Simulation summary

With r²SCAN, we obtain for HfTi3N5 (space group Cm) a cell volume (18 atoms) of 197.6 Å³ and a volume per atom of 10.98 Å³.
With HSE, we obtain for BaAu2Si (space group R3m) a cell volume (hexagonal axes) of 304.8 Å³, a number of formula units Z of 3 and a volume per atom of 25.40 Å³.